r²SCAN+U gives Mg9Mo3O16 [P2] (remark: the magnetic order is undecided) a magnetic moment of 0.00 μB/formula unit.